According to r²SCAN with HSE06 band edges, N on O's site in aragonite CaCO3 in Pnma (site 8d at 0.09 0.03 0.82) (remark: further charges may be stable) has a zero-phonon line for electron capture in charge state 0 of 3.45 eV, a lattice relaxation energy for electron capture by the 0 charge state of 1.41 eV, an avg. phonon energy (e⁻ capture at q = 0) of 87 meV, a Huang–Rhys factor (lower bound) for electron capture in the 0 charge state of 16.1, a classical electron capture barrier ΔEb (initial charge 0) of 0.74 eV and an emission peak energy for radiative electron capture in charge state 0 of 2.04 eV.
According to DFT (r2SCAN), Ag7Au3Sb in P3m1 has a V/N of 19.0 Å³ per atom.
At the PET-OMAD-S (machine-learned potential) level, Nb5WC3N3 in P3m1 (-1.5% biaxial strain in the (10-10) plane) shows an E_strain of 9.687 meV atom⁻¹ and a ⟨σ∥⟩ (tension positive) of -9.943 GPa.
According to MACE-MPA-0 (machine-learned potential), RbLi₅O₆ in Imm2 has a V/N of 12.3 Å³ per atom.
According to r²SCAN with spin–orbit coupling, holes in benitoite (BaTiSi₃O₉) has a Seebeck coefficient S at T = 600 K and doping concentration 1e+18 cm⁻³ of 763 uV/K, a Seebeck coefficient S at T = 600 K and doping concentration 1e+19 cm⁻³ of 565 uV/K, a Seebeck coefficient S at T = 600 K and doping concentration 1e+20 cm⁻³ of 367 uV/K and a Seebeck coefficient S at T = 600 K and doping concentration 1e+21 cm⁻³ of 174 uV/K.
According to DFT (r2SCAN), Pu2Ni4GaSi3 in P-4m2 has a Pu 6d electron count per atom (filled states) of 2.8, a centre of gravity of the occupied Pu 6d states with respect to the Fermi energy of -3.43 eV, a Pu 5f electron count per atom (filled states) of 5.2, a centre of gravity of the occupied Pu 5f states with respect to the Fermi energy of -1.27 eV, a Ni 3d electron count per atom (filled states) of 8.8 and a centre of gravity of the occupied Ni 3d states with respect to the Fermi energy of -2.27 eV.
At the DFT (r2SCAN) level, La3AuGa3 in C2/m shows a plasma energy ħω_p of 1.86 eV, an rms Fermi velocity ⟨v_F²⟩^(1/2) of 2.47 ×10⁵ m/s, a figure of merit ρ0λ of 39.1 ×10⁻¹⁶ Ω m², a lowest free-carrier plasma energy of 1.39 eV, a largest intraband plasma frequency of 2.11 eV and a resistivity × MFP along the best axis of 29.7 ×10⁻¹⁶ Ω m².
According to r²SCAN+rVV10, Rb2MnU2S6 in C2/m has a degree of transport spin polarisation of 100 %.
According to rVV10, a two-dimensional (2D) nanosheet of LuOBr in R3̄m (1 layer) has a surface EA of 3.50 eV.
According to DFT (r2SCAN), K₂Ni₂ZrS₄ in P1̄ has a V/N of 20.3 Å³ per atom.
According to DFT (r2SCAN), V₂ZnC in P6₃/mmc has a line resistivity at 8 nm linewidth and 300 K (square cross-section, r2SCAN with any spin-orbit coupling correction) of 84.6 μΩ·cm, a r2SCAN Drude scattering time τ of electrons at 300 K, including any SOC correction of 17.3 fs, a phonon contribution to the resistivity at 77 K from Ziman's formula with the r2SCAN functional and any spin-orbit coupling (SOC) correction of 6.60 μΩ·cm, a plasma frequency (r2SCAN, with any SOC correction) of 2.23 eV, a temperature coefficient of resistivity (TCR) due to electron-phonon scattering at 300 K of 0.405 % per K and a resistivity anisotropy ρ_max/ρ_min (r2SCAN, with any spin-orbit correction) of 1.05.
According to r²SCAN+U, Mn₃O₂F₄ in P2₁/c has a Mn 3d partial density of states at the Fermi level per eV per Mn atom of 0.080, an O 2p partial density of states at the Fermi level per eV per O atom of 0.060 and a F 2p partial density of states at the Fermi level per eV per F atom of 0.012.
At the DFT-LDA level, PdTa₂O₆ in Cmmm (remark: doubtful: it includes the strain energy of another functional's geometry) shows a formation energy per atom of -2.45 eV per atom.
At the r²SCAN+rVV10 level, CuC₃N₃H₄Br in P1̄ shows a Pugh's ductility index (B/G) of 2.80, a longitudinal sound velocity of 3.72 km/s, a vt of 1.83 km/s, a Debye sound velocity vD of 2.05 km/s, a Debye temp. of 269 K and a theoretical minimum κL of 0.79 W/(m K).
At the DFT (r2SCAN) level, K₉Y₃Si₁₂O₃₂F₂ in P1̄ shows a Pugh's ductility index (B/G) of 1.72, a longitudinal sound velocity of 6.05 km/s, a vt of 3.46 km/s, a Debye sound velocity vD of 3.84 km/s, a Debye temp. of 463 K and a theoretical minimum κL of 1.2 W/(m K).
At the r²SCAN+rVV10 with HSE06 band edges level, Te vacancy in Te2SO7 in Pmn21 (remark: further charges may be stable; The perfect crystal gains by a distortion that a defect or a carrier set off in another calculation, so it is probably unstable at 0 K, and these numbers are for the undistorted form) shows an ε(4-/3-) − Ev of 1.77 eV and an Ec − ε(4-/3-) of 2.68 eV.
According to r²SCAN0, Sc₂S₂Te in Immm has a calculated Eg^dir of 3.108 eV.
At the r²SCAN+rVV10 with HSE06 band edges level, a Sc vacancy defect (VSc) in ScInTe₃ in Cmc2₁ (in the growth that favours it most) (remark: further charges may be stable) shows a formation energy with the Fermi level at midgap of 1.30 eV.
At the DFT (r2SCAN) level, Ba₂ScCrN₄ in Cmcm shows a net magnetization of 0.12 Bohr magnetons per atom.
At the DFT (r2SCAN) level, Sr2PtCuN in P4/mmm shows an absorption cross section per unit volume of a small sphere in water from 400 to 700 nm of 14 μm²/μm³ and an absorption cross section per unit volume of a small sphere in water from 700 to 1350 nm of 3.8 μm²/μm³.
At the hybrid DFT (HSE06) level, substitutional F on the Te site (FTe) in ZnBeTe₂ in Pmn2₁ (site 2a at 0 0.1 0.38) shows an ε(1-/1+) − Ev of 1.11 eV, an Ec − ε(1-/1+) of 1.46 eV, an ε(2-/1-) − Ev of 2.41 eV and an Ec − ε(2-/1-) of 0.17 eV.
According to PET-OMAD-S+D3(BJ) (machine-learned potential), a two-dimensional (2D) nanosheet of As₄S₃Te₃ in Cm (1 layer) has a cleavage energy Ecl of 0.72 J/m2.
According to DFT (r2SCAN), MoCo₂Ru in P4/mmm (remark: With all its spins parallel, the crystal lies 36 meV per spin above this order in r2SCAN, which is far less than in the model. So its spins don't follow the model, and none of these values can be relied on) has an average spin moment per Co atom including induced moments of 1.05 μB.
At the DFT (r2SCAN) level, MnPd₇As₂ in I4/mmm shows a V/N of 16.0 Å³ per atom.